DFT-PBE predicts that Ta2AsP (space group Pc) has an excess enthalpy over a mechanical mixture of I41md TaP and I41md TaAs of 19.58 meV/atom.